When Rb4OI2 in #139 is calculated with GGA-PBE, the unit cell volume is 589.5 Å³ and the number of atoms in the cell is 14.
When Be3CdTe4 in #215 is calculated with r²SCAN, the volume of the unit cell is 205.0 Å³, the number of atoms in the cell is 8 and the volume per atom is 25.63 Å³.
When AgLaO3 in #221 is calculated with vdW-DF-cx, the conventional cell volume is 67.32 Å³ and the number of atoms in the cell is 5.
When ZrS2 in Fd-3m is calculated with LAK, the unit cell volume (Z = 16) is 1177 Å³.
We ran GGA-PBEsol on Sn2WNb3 in #38 and found that its cell volume V is 218.8 Å³ and its number of formula units Z is 2.
We ran r²SCAN+rVV10 on smithsonite (ZnCO3) and found that its unit-cell volume (hexagonal axes, Z = 6) is 277.2 Å³.
When TiSnPb2O6 in #123 is calculated with GGA-PBEsol, the cell volume V is 127.9 Å³ and the number of atoms in the cell is 10.
We ran GGA-PBEsol on AuCu3-type Ga3Lu and found that its volume of the conventional unit cell is 71.17 Å³ and its number of atoms in the cell is 4.
When post-perovskite RuCaO3 is calculated with SevenNet-0 (machine-learned potential), the conventional cell volume (20 atoms) is 230.3 Å³ and the volume per atom is 11.51 Å³.
We ran vdW-DF2 on RbCsTe in #216 and found that its unit cell volume is 695.0 Å³ and its number of formula units Z is 4.
When Sn2Mg2SrBa in #164 is calculated with r²SCAN, the unit-cell volume is 193.1 Å³ and the number of formula units Z is 1.
When beta1-Cu3Al in Fm-3m is calculated with GGA-PBEsol, the cell volume (Z = 4) is 192.4 Å³.
When SiGe in #160 is calculated with GFN1-xTB (tight binding), the volume of the conventional unit cell (hexagonal axes) is 970.0 Å³, the number of atoms in the cell is 42 and the volume per atom is 23.09 Å³.
We ran SevenNet-l3i5 (machine-learned potential) on PdNiGe in #189 and found that its cell volume V is 124.7 Å³ and its number of atoms in the cell is 9.
When Ba3LaY3O9 in R3 is calculated with r²SCAN, the cell volume V (hexagonal axes) is 852.5 Å³ and the number of atoms in the cell is 48.
When zinc-blende InP in F-43m is calculated with PBE+D3, the unit cell volume (8 atoms) is 204.6 Å³ and the volume per atom is 25.58 Å³.